Simulation summary

Formula & Space group & Functional & Remark & Result \\
\hline
Zr4GeSb7 & Pm, monoclinic & DFT-r2SCAN & - & elastic modulus c44 52.0 GPa; elastic modulus c55 61.4 GPa; elastic modulus c66 82.2 GPa; elastic modulus c15 -1.6 GPa; elastic modulus c25 -3.0 GPa; elastic modulus c35 2.6 GPa \\
C9H13FN6O3 & P-1 & r2SCAN+rVV10 & - & elastic modulus c45 -1.8 GPa; elastic modulus c46 -1.4 GPa; elastic modulus c56 -1.8 GPa \\
cesium praseodymium osmium iodide Cs4Pr6OsI13 & C2/m, monoclinic & r2SCAN+rVV10 & - & elastic modulus c11 29.1 GPa; elastic modulus c12 13.1 GPa; elastic modulus c13 11.0 GPa; elastic modulus c22 22.6 GPa; elastic modulus c23 15.6 GPa; elastic modulus c33 30.1 GPa \\
Y2Mg3Pd4 intermetallic & P-3m1, trigonal & DFT-r2SCAN & elastically unstable & elastic modulus c11 119 GPa; elastic modulus c12 82.6 GPa; elastic modulus c13 63.3 GPa; elastic modulus c33 108 GPa; elastic modulus c44 11.5 GPa; elastic modulus c14 16.4 GPa \\
C13H22N2O & P-1, triclinic & r2SCAN+rVV10 & - & elastic modulus c11 20.5 GPa; elastic modulus c12 5.5 GPa; elastic modulus c13 4.2 GPa; elastic modulus c22 22.8 GPa; elastic modulus c23 4.7 GPa; elastic modulus c33 39.3 GPa \\
Li2PdP2O7 & Imma, orthorhombic & DFT-r2SCAN & - & elastic modulus c11 41.4 GPa; elastic modulus c12 21.6 GPa; elastic modulus c13 21.6 GPa; elastic modulus c22 156 GPa; elastic modulus c23 12.2 GPa; elastic modulus c33 32.0 GPa \\
Ti7P4 & C2/m & DFT-r2SCAN & - & elastic modulus c11 263 GPa; elastic modulus c12 111 GPa; elastic modulus c13 129 GPa; elastic modulus c22 244 GPa; elastic modulus c23 107 GPa; elastic modulus c33 244 GPa \\
yttrium rhodium platinum boride YRh2PtB & P4/mmm, tetragonal & DFT-r2SCAN & - & elastic modulus c11 329 GPa; elastic modulus c12 137 GPa; elastic modulus c13 118 GPa; elastic modulus c33 376 GPa; elastic modulus c44 56.2 GPa; elastic modulus c66 88.3 GPa \\
cubic tricopper nitride & - & DFT-r2SCAN & - & elastic modulus c11 268 GPa; elastic modulus c12 59.8 GPa; elastic modulus c44 19.6 GPa \\
barium copper phosphide BaCuP & P63/mmc, hexagonal & DFT-r2SCAN & - & elastic modulus c11 122 GPa; elastic modulus c12 29.5 GPa; elastic modulus c13 40.2 GPa; elastic modulus c33 108 GPa; elastic modulus c44 38.6 GPa \\
double perovskite La2CoFeO6 & R-3, rhombohedral & r2SCAN+U & - & elastic modulus c11 278 GPa; elastic modulus c12 134 GPa; elastic modulus c13 118 GPa; elastic modulus c33 314 GPa; elastic modulus c44 91.9 GPa; elastic modulus c14 8.0 GPa \\
CoRh3Al4 intermetallic & P4/mmm, tetragonal & DFT-r2SCAN & - & elastic modulus c11 345 GPa; elastic modulus c12 142 GPa; elastic modulus c13 134 GPa; elastic modulus c33 347 GPa; elastic modulus c44 130 GPa; elastic modulus c66 131 GPa \\